First-principles data

compound	symmetry	theory	result
TiPd12Al3	P4/mmm	r²SCAN	volume-normalized absorption cross section of a small nanosphere in water (400–700 nm) 12 μm²/μm³; volume-normalized absorption cross section of a small nanosphere in water (700–1350 nm) 3.7 μm²/μm³
LiTa3Ir3AlSn2	Imm2	HSE	computed min. direct gap 1.76 eV; computed band gap with SOC 1.35 eV